Simulation summary

Within PBEsol, ordered Cd₂Sn₀.₅Si₀.₅O₄ (space group C2/m, No. 12) is found to have a cell volume V of 363.2 Å³ and a number of atoms in the cell of 28.

Within MACE-MPA-0 (machine-learned potential), Ir2Si (space group P63/mmc) is found to have a cell volume V (Z = 2) of 82.79 Å³.

Within PBEsol, LaAgSb2 (space group P4/nmm) is found to have a cell volume V of 204.4 Å³ and a number of formula units Z of 2.

CsMn2TeF3 (space group I-4m2) was studied in r2SCAN, where its cell volume V (14 atoms) equals 287.7 Å³.

Within r2SCAN+U, Cu1 F6 Mn2 (space group Pca2₁, No. 29) is found to have a cell volume V of 412.2 Å³ and a number of formula units Z of 4.

Within AM05, Fe1 Ni1 V6 (space group Pm-3, No. 200) is found to have a cell volume V of 97.24 Å³ and a number of formula units Z of 1.

ordered PtGe₀.₅Si₀.₅ (space group Pmn2₁, No. 31) was studied in PBE, where its cell volume V (8 atoms) equals 129.0 Å³.

Within PET-OMAD-S+D3(BJ) (machine-learned potential), Hf2N2BrI (space group Pmm2) is found to have a cell volume V of 125.4 Å³ and a number of formula units Z of 1.

Fe1 Ga2 Hg1 Sr1 (space group P4/mmm, No. 123) was studied in r2SCAN (remark: not the ground state; doubtful), where its cell volume V (5 atoms) equals 108.0 Å³ and its volume per atom equals 21.61 Å³.

La3Ta2N3O4 (space group I-4m2) was studied in PBEsol, where its cell volume V (Z = 2) equals 333.2 Å³ and its volume per atom equals 13.88 Å³.

Li3 Mn5 N4 (space group Cm, No. 8) was studied in r2SCAN, where its cell volume V (Z = 2) equals 271.9 Å³ and its volume per atom equals 11.33 Å³.

Within r2SCAN, matlockite-type BaFCl is found to have a cell volume V (Z = 2) of 140.0 Å³.

Fe1 Ga1 Pt6 (space group P4/mmm, No. 123) was studied in r2SCAN, where its cell volume V equals 118.4 Å³ and its number of atoms in the cell equals 8.

CoCu2Ag3In6 (space group P2/m) was studied in PET-OMat-S (machine-learned potential), where its cell volume V equals 251.9 Å³ and its number of formula units Z equals 1.

Within N12, Cu4 La1 Lu1 Ni6 (space group P6/mmm, No. 191) is found to have a cell volume V of 166.5 Å³, a number of formula units Z of 1 and a volume per atom of 13.88 Å³.

Al1 La2 N1 O3 (space group I4mm, No. 107) was studied in r2SCAN, where its cell volume V equals 181.6 Å³, its number of atoms in the cell equals 14 and its volume per atom equals 12.97 Å³.